Calculated properties

Formula, Symmetry, Case, Functional, Solution enthalpy ΔH_sol of copper [eV], Enthalpy of dissolution per Cu atom at saturation [eV], V(cell with one Cu solute) − V(pristine cell) [Å³], ΔH_sol(saturation) − ΔH_sol(elemental reference) [eV]
ordered TiTa₀.₅Nb₀.₅C₂, R-3m, copper dissolved at low concentration, r²SCAN, 2.86, 2.86, 8.2, 0.00